Within HSE06+SOC, hole carriers in orthorhombic Ba$_{4}$SeS$_{3}$ (Cmmm, No. 65) is found to have a peak τ-scaled power factor σS²/τ at 300 K under the constraint abs(S) ≥ 100 μV K⁻¹ of 16 ×10¹⁰ W/(m K² s).
triclinic C$_{12}$H$_{10}$Ho$_{2}$O$_{16}$ (P$\bar{1}$, No. 2) was studied in r²SCAN+rVV10 (remark: 4f levels left out), where its calculated direct band gap deformation potential ∂E$_{g}$,dir/∂ln V equals 0.08 eV and its bulk modulus equals 37.3 GPa.